r2SCAN meta-GGA predicts that B2 CoFe ((111)-plane biaxial strain: -2%) has a lowest optical phonon at the zone centre (negative if imaginary) of 276.6 cm⁻¹.

r2SCAN meta-GGA predicts that Ru6Cu3Sb8 (P-3m1, No. 164) has a mean Bader charge (Ru) of -0.43 e, a mean Bader charge (Cu) of 0.12 e and a mean Bader charge (Sb) of 0.28 e.

MS2 predicts that rutile SnO2 has a computed band gap of 1.39 eV. When it is measured, the band gap is 3.5 eV (approximate).

r2SCAN meta-GGA gives HfNi2Si2 on InAlP2(001) an interface energy of 0.79 J/m².

DFT (PBEsol) predicts that BaSrY2O5 (P-1, No. 2) ((001)-plane biaxial strain: +0.75%) has a volume of 16.5 Å³/atom.

r2SCAN+rVV10 predicts that K3PuSb2Se6 (C2/m, No. 12) has a field gradient Vzz (Sb) of -1.77 ×10²¹ V/m², a field gradient's asymmetry (Sb) of 0.06, a quadrupole coupling size (Sb) of 23.2 MHz and a highest NQR line (Sb) of 6.96 MHz.

r2SCAN meta-GGA predicts that In2TiO5 (Pnma, No. 62) has a percent change of axes for 1 percent of volume (a) of 0.44, a percent change of axes for 1 percent of volume (b) of 0.18 and a percent change of axes for 1 percent of volume (c) of 0.38.

r2SCAN meta-GGA gives CePr3Pm2N6 (C2/m, No. 12) a resistivity times mean free path along worst axis of 32.7 ×10⁻¹⁶ Ω m².